Simulation summary

[r2SCAN meta-GGA] tetragonal KRh2Zn2B in P4/mmm, no. 123: conventional cell volume = 101.5 Å³, number of atoms in the cell = 6
[GFN1-xTB (tight binding)] ST12 germanium: conventional cell volume (12 atoms) = 268.6 Å³
[SevenNet-0 (machine-learned potential)] orthorhombic BaPbHf2O6 in Amm2, no. 38: conventional cell volume = 294.5 Å³, number of formula units Z = 2, volume per atom = 14.72 Å³
[DFT (PBEsol)] Pt3Ga in R-3m: conventional cell volume (hexagonal axes, Z = 3) = 176.6 Å³
[HSE06 hybrid DFT] CsRbAg6Te4 in C2/m: conventional cell volume = 956.1 Å³, number of formula units Z = 2
[r2SCAN+rVV10] trigonal Ge2In2O5 in P-3m1, no. 164: conventional cell volume (Z = 1) = 119.5 Å³
[PET-OMAD-S (machine-learned potential)] hcp Mg in P63/mmc: conventional cell volume (2 atoms) = 44.83 Å³
[MS1] trigonal LaHfSbO6 in P312, no. 149: conventional cell volume (Z = 1) = 130.2 Å³
[GFN1-xTB (tight binding)] rhombohedral ordered Ga0.6Al0.4As in R3m, no. 160: conventional cell volume (hexagonal axes) = 692.0 Å³, number of atoms in the cell = 30
[r2SCAN+D3(BJ)] monoclinic AlB4N3As2 in Cm, no. 8: conventional cell volume = 266.6 Å³, number of formula units Z = 2, volume per atom = 13.33 Å³
[r2SCAN meta-GGA] tetragonal Cs3AuSn2 in I-42m, no. 121: conventional cell volume (Z = 4) = 1422 Å³
[r2SCAN+rVV10] cubic Cu2P in Fm-3m, no. 225: conventional cell volume (Z = 4) = 159.8 Å³, volume per atom = 13.32 Å³
[r2SCAN meta-GGA] cubic V (vanadium) in Fd-3m, no. 227: conventional cell volume = 330.2 Å³, number of atoms in the cell = 24, volume per atom = 13.76 Å³
[DFT-LDA] tetragonal PbCaTi2O6 in I-42m, no. 121: conventional cell volume (Z = 2) = 225.7 Å³
[r2SCAN meta-GGA] monoclinic Mn2As2O7 (manganese(II) pyroarsenate) in C2/c, no. 15: conventional cell volume (44 atoms) = 554.4 Å³
[HSE06 hybrid DFT] hexagonal MnSe (manganese(II) selenide) in P63/mmc, no. 194 (remark: not the ground state; doubtful: it relaxed to a cell whose proportions differ from the given one's by over 8%): conventional cell volume = 83.47 Å³, number of atoms in the cell = 4